{"compound": "HfMoO4", "space_group": "I4_1/amd", "method": "DFT (r2SCAN)", "magnetic moment [μB/formula unit]": 2.00}
{"compound": "WCrO4", "space_group": "P-42_1m", "method": "DFT (r2SCAN)", "total magnetic moment [μB per formula unit]": 0.00}